DFT results

Compound  Space group  Method  Result
O<sub>6</sub>PbRuSr<sub>2</sub>  #123  DFT-PBE  cell volume V 145.3 Å³; number of formula units Z 1
PtTa<sub>14</sub>  #136  DFT-r2SCAN  unit cell volume 544.5 Å³; number of formula units Z 2